Simulation summary

Compound & Space group & Theory & Result \\
\hline
tetragonal Rh$_4$PtGa$_5$ & P4/mmm & DFT (r2SCAN) & volume of the unit cell 138.2 Å³; number of formula units Z 1 \\
tetragonal In$_5$As$_3$Sb$_2$ & I$\bar{4}$m2 & DFT-PBEsol & volume of the conventional unit cell (20 atoms) 613.5 Å³; volume per atom 30.67 Å³ \\
triclinic CaV(BO$_3$)$_2$ & P$\bar{1}$ & r²SCAN+U & volume of the unit cell 102.7 Å³; number of atoms in the cell 10 \\
B19 AuCd & Pmma & DFT (r2SCAN) & unit cell volume (Z = 2) 75.24 Å³ \\
monoclinic Ge$_5$Si$_2$C$_3$ & Cm & DFT-PBEsol & unit-cell volume 278.7 Å³; number of formula units Z 2 \\
In2PSb & P-4m2 & DFT-PBE & cell volume 123.7 Å³; number of formula units Z 1 \\
monoclinic La$_4$MgCo & C2/c & DFT (r2SCAN) & volume of the unit cell 740.9 Å³; number of atoms in the cell 24; volume per atom 30.87 Å³ \\
tetragonal Mg$_8$Pd$_{40}$Sb$_7$P & I4/mmm & DFT (r2SCAN) & conventional cell volume 1864 Å³; number of atoms in the cell 112 \\
trigonal Ge$_2$InSbTe$_5$ & P3m1 & rev-vdW-DF2 & unit cell volume (9 atoms) 268.4 Å³ \\
FeVTe2 & P21/c & DFT (r2SCAN) & unit cell volume (Z = 4) 401.9 Å³ \\
ZrNbN2 & P-6m2 & DFT-PBE & unit cell volume 45.13 Å³; number of formula units Z 1 \\
Ba2GaNbO6 & Fm-3m & DFT-PBEsol & volume of the conventional unit cell 517.1 Å³; number of atoms in the cell 40 \\